A substitutionally disordered alloy of Ti5Si1.5Ga1.5 (space group #193) was studied in r²SCAN, where its mixing enthalpy equals -3.4 meV atom⁻¹, its solid-solution interaction parameter W equals -0.037 eV per shared site, its total spin moment per atom equals 0.11 μB/atom, its D_calc equals 5.04 g/cm3 and its unit-cell volume increase over the Vegard value equals 0.0 %. A substitutionally disordered alloy of Nb0.762Ta0.238Te2 (space group #12) was studied in r²SCAN+rVV10, where its mixing enthalpy equals -0.1 meV atom⁻¹, its solid-solution interaction parameter W equals -0.002 eV per shared site, its D_calc equals 7.66 g/cm3 and its unit-cell volume increase over the Vegard value equals 0.0 %. A substitutionally disordered alloy of Co1.5Ni1.5B (space group #62) was studied in r²SCAN, where its mixing enthalpy equals 21.6 meV atom⁻¹, its solid-solution interaction parameter W equals 0.115 eV per shared site, its total spin moment per atom equals 0.62 μB/atom, its D_calc equals 8.40 g/cm3 and its unit-cell volume increase over the Vegard value equals 0.7 %. Within r²SCAN, a substitutionally disordered alloy of LaAuSn0.25Ge0.75 (space group #186) is found to have a mixing enthalpy of 9.2 meV atom⁻¹, a solid-solution interaction parameter W of 0.148 eV per shared site, a D_calc of 9.45 g/cm3 and a unit-cell volume increase over the Vegard value of 0.3 %.